DFT results

Crystal  Symmetry  Functional  Remark  Result
monoclinic La<sub>6</sub>Co<sub>3</sub>Ag  P2<sub>1</sub>/m  r2SCAN  -  net moment 0.00 μB/formula unit
Hf4FeIr3  I4/mmm  optB88-vdW  -  magnetic moment 1.22 μB per formula unit
TcCl3  P-62m  r2SCAN+rVV10  -  magnetic moment 0.00 μB per formula unit
monoclinic K<sub>6</sub>Zn<sub>2</sub>O<sub>5</sub>  C2/m  r2SCAN  -  net moment 0.00 μB/formula unit
orthorhombic AlN  Pnnm  r2SCAN  -  magnetic moment 0.00 μB/formula unit
trigonal Li<sub>2</sub>Cu<sub>5</sub>S<sub>5</sub>  P3m1  r2SCAN  -  total spin moment per formula unit 0.43 μB
orthorhombic LuFe<sub>6</sub>Ga<sub>6</sub>  Immm  r2SCAN  -  magnetic moment per formula unit 13.03 μB
cubic MgNiCr<sub>4</sub>O<sub>8</sub>  F-43m  PBEsol  doubtful: a reported test of magnetic order or of stability may not show what is said of it; another spin order may be lower  net moment per formula unit 12.89 μB